Calculated properties

We ran DFT-r2SCAN on AgSe3Sn2 (Immm) and found that its shear modulus G is 23.3 GPa, its tensile modulus is 62.1 GPa, its transverse contraction ratio is 0.33, its ρ is 6.60 g cm⁻³, its bulk modulus (K) is 60.7 GPa and its universal anisotropy is 0.50.
We ran DFT-r2SCAN on C3NSe4Y8 (R-3m) and found that its shear modulus G is 74.2 GPa, its tensile modulus is 181 GPa, its transverse contraction ratio is 0.22, its ρ is 5.64 g cm⁻³, its bulk modulus (K) is 107 GPa and its universal anisotropy is 0.13.